DFT results

1. barium strontium titanium oxide BaSr3Ti4O12 [I4mm], Zn_i center: a hydrogen-like model (on r2SCAN's band mass) (remark: a hydrogen-like estimate) donor energy level below the bottom of the conduction band 0.00 eV, trap depth of the deepest defect level, relative to the nearest band edge 0.00 eV
2. strontium palladium phosphide SrPd2P2 [P4/mmm]: r²SCAN Sr 4d projected DOS at the Fermi level (states/eV per Sr atom) 0.23, Pd 4d projected DOS at the Fermi level (states/eV per Pd atom) 0.27, P 3p projected DOS at the Fermi level (states/eV per P atom) 0.28
3. (001) Cu2In2Se3S surface [C2], top layer Cu, then Se, from the bulk band edges: r²SCAN surface IP 5.06 eV
4. C2H6Hg [P2_1/c], at a pressure of 2 GPa: HSE06+D3 calculated band gap 5.24 eV
5. Nd4Bi3 [I-43d]: r2SCAN+rVV10 Nd–Bi nearest-neighbor distance 3.21 Å
6. Cs3AsS4 [I-43m]: HSE06 calculated band gap 3.37 eV
7. gold(001) on boron phosphide (110): r2SCAN+rVV10 with HSE06 band edges electron Schottky barrier 1.31 eV
8. titanium tin oxide TiSnO4 [I4_1md]: r²SCAN elastic shear modulus 103 GPa, E-modulus 268 GPa, Poisson ratio 0.30, calculated density 5.66 g/cm³, bulk modulus of elasticity 215 GPa, universal elastic anisotropy index 1.7
9. Ba2Bi2CuZnF14 [C2/c]: r2SCAN+U magnetization 0.038 T
10. NbPt3 intermetallic [P2_1/m]: r²SCAN Nb 4d projected DOS at the Fermi level (states/eV per Nb atom) 0.69, Pt 5d projected DOS at the Fermi level (states/eV per Pt atom) 0.23
11. cerium thorium oxide Ce2Th3O9 [I-4m2]: r2SCAN+U shifted to the HSE06 gap calculated absorption onset relative to the band gap 0.03 eV, direct absorption onset at α = 10 μm⁻¹ 2.37 eV, α at 589 nm (direct transitions only) 2.7 per μm, limiting efficiency of a 0.5-micrometre-thick solar cell based on the direct absorption spectrum 17.0 %
12. amorphous Ag0.18Ge0.22Te0.6: r2SCAN+rVV10 (remark: a learned potential made the glass) mass density (ρ) 6.189 g/cm³, E-modulus 31.030 GPa, mean coordination number 3.553, mean bond length 2.783 Å, formation energy per atom 0.039 eV/atom